First-principles data

Compound & Symmetry & Functional & Remark & Result \\
\hline
Ca2Fe2Ga2C & C2/m & TM & another spin order may be lower & total spin moment 0.96 μB/formula unit \\
Si3H3OBr7·2H2O & P1, no. 1 & r2SCAN+D4 & - & net moment 0.00 μB/formula unit \\
SrPt2Cd2 & P4/mmm, no. 123 & DFT-r2SCAN & - & total spin moment 0.00 μB per formula unit \\
NaVWO6 & P-1 & DFT-r2SCAN & - & total spin moment 0.00 μB per formula unit \\
Si3S7 & P1, no. 1 & r2SCAN+rVV10 & - & total spin moment 0.00 μB per formula unit \\
Zr3FeSe6 & R-3, no. 148 & DFT-HSE06 & another spin order may be lower & net moment 3.78 μB/formula unit \\
Zr3O3N2 & Cmcm, no. 63 & r2SCANh & - & total magnetic moment per formula unit 0.00 μB \\
CrGeO5 & P4/n, no. 85 & r2SCAN+rVV10 & - & total magnetic moment per formula unit 0.00 μB \\
NiV2O6 & C2/m & rev-vdW-DF2 & other calculations of this phase find no net moment & total magnetic moment 2.00 μB per formula unit \\
Pt8Ga2As & P4/mmm, no. 123 & DFT-r2SCAN & - & magnetic moment 0.00 μB/formula unit \\
KCu3Se3 & Fmmm, no. 69 & r2SCAN+rVV10 & - & total spin moment 0.00 μB per formula unit \\
NbNiCo4 & F-43m & r2SCAN+rVV10 & - & magnetic moment 6.21 μB per formula unit \\
BiMnMoO6 & C2, no. 5 & DFT-r2SCAN & another spin order may be lower & net magnetic moment 4.00 μB per formula unit \\
Li2CuPdF6 & P1, no. 1 & DFT-r2SCAN & - & total magnetic moment per formula unit 0.00 μB \\
CdI2-type VI2 & - & r2SCAN+rVV10 & - & net magnetic moment 0.00 μB/formula unit \\
Fe5Pt6Pd & Cmmm, no. 65 & DFT-PBEsol & - & magnetic moment 17.15 μB per formula unit \\
Mn2Pt9Sb & P4/mmm, no. 123 & DFT-r2SCAN & - & net moment per formula unit 0.00 μB \\
Cs4PbSnGe2 & I-4, no. 82 & DFT-r2SCAN & - & magnetic moment 0.00 μB per formula unit \\
Mn4ZnAlO8 & F-43m & PBE+U & another spin order may be lower & net magnetic moment 17.00 μB per formula unit \\
Sr23Ca8YO32 & P4/mmm, no. 123 & r2SCAN0 & - & total spin moment 0.00 μB per formula unit \\
Se2S & C2, no. 5 & r2SCAN+rVV10 & - & total magnetic moment 0.00 μB per formula unit \\
AgAlTeS & I212121, no. 24 & r2SCAN+rVV10 & - & total magnetic moment 0.00 μB per formula unit \\
CrPt3As2 & Ibam & DFT-HSE06 & not the ground state & total spin moment 3.20 μB/formula unit \\
AgIr3O9 & P21/m, no. 11 & DFT-r2SCAN & - & magnetic moment per formula unit 0.00 μB \\